PtI4 [Pbca] was studied in r²SCAN+rVV10, where its distance to the next valence band equals 0.00 eV.